Computed values

rhombohedral BaSr2Zn9 [R-3m, rhombohedral]; DFT (r2SCAN); interband ε2 (3 eV) 8.5; interband ε2 (5 eV) 3.8
rhombohedral RhAuBi6 [R-3, rhombohedral]; r2SCAN+rVV10; interband ε2 (3 eV) 14; interband ε2 (5 eV) 5.0